Calculations on Li3RhH6 (C2/m) with HSE06+BSE yield a refractive index at 589 nm with excitons of 2.384.